First-principles data

Task: estimate the r²SCAN+rVV10 with HSE06 band edges result for tetragonal WO3(001)/rock-salt NaI(100).
Answer: valence band discontinuity ΔEv (positive if higher in the film) -2.22 eV and conduction band discontinuity ΔEc (positive if higher in the film) -5.03 eV

Q: What does r²SCAN+rVV10 with HSE06 band edges give for trigonal MgCl2(0001)/zircon-type NbBO4(100)?
A: The valence band discontinuity ΔEv (positive if higher in the film) is -0.146 eV and the conduction band discontinuity ΔEc (positive if higher in the film) is 2.55 eV.